Computed values

[r2SCAN] ThCo₂As₂ (thorium cobalt arsenide) [No. 129]: mean Bader charge (Th) = 1.82 e, mean Bader charge (Co) = -0.19 e, mean Bader charge (As) = -0.71 e